First-principles data

At the r²SCAN level, Mo3Nb8OsO32 [P1, triclinic] shows a volume of the unit cell (44 atoms) of 617.3 Å³ and a volume per atom of 14.03 Å³.

At the r2SCAN+U level, NaCrF4 [P21/c] shows a volume of the unit cell of 149.4 Å³ and a number of formula units Z of 2.

At the N12 level, niobium tetratelluride [P4/mcc, tetragonal] shows a volume of the unit cell (Z = 2) of 282.5 Å³.

At the r2SCAN+rVV10 level, Cu3K2S2I [R-3m, rhombohedral] shows a volume of the unit cell (hexagonal axes, Z = 3) of 663.6 Å³ and a volume per atom of 27.65 Å³.

According to PET-MAD-S 1.6 (machine-learned potential), Na3Ba2CaP2Bi [Amm2] has a volume of the unit cell of 517.1 Å³ and a number of formula units Z of 2.

According to PET-OMAD-S (machine-learned potential), Al3GaSb4 [Pm, monoclinic] has a volume of the unit cell of 231.8 Å³ and a number of formula units Z of 1.

According to r²SCAN, Zn5Ba4Ge29 [F-43m, cubic] has a volume of the unit cell of 3770 Å³, a number of formula units Z of 4 and a volume per atom of 24.80 Å³.

According to r²SCAN, SnCdAuCuTe4 [I-4, tetragonal] has a volume of the unit cell of 506.8 Å³ and a number of atoms in the cell of 16.

According to EAM (force field), PtCoFe2 [Cmcm, orthorhombic] has a volume of the unit cell (Z = 4) of 185.7 Å³ and a volume per atom of 11.60 Å³.

At the GGA-PBEsol level, cubic perovskite caesium tin iodide shows a volume of the unit cell of 233.5 Å³, a number of atoms in the cell of 5 and a volume per atom of 46.71 Å³.

According to r2SCAN+rVV10, RuWTaTi [P4mm, tetragonal] has a volume of the unit cell (Z = 1) of 62.41 Å³.

According to r²SCAN, PtCa [P6_3/mmc, hexagonal] has a volume of the unit cell (Z = 2) of 96.28 Å³.

According to GGA-PBEsol, Sr2ZrHfO6 [Pmm2] has a volume of the unit cell (10 atoms) of 139.8 Å³ and a volume per atom of 13.98 Å³.

At the CHGNet 0.3.0 (machine-learned potential) level, W2ZnCdO8 [P2, monoclinic] shows a volume of the unit cell of 149.3 Å³, a number of formula units Z of 1 and a volume per atom of 12.45 Å³.

According to MS-PBEl, RhRuBaP2 [I-4m2, tetragonal] has a volume of the unit cell (10 atoms) of 199.6 Å³.

At the r²SCAN level, Co5CeP3 [P4/mmm, tetragonal] shows a volume of the unit cell of 116.8 Å³ and a number of atoms in the cell of 9.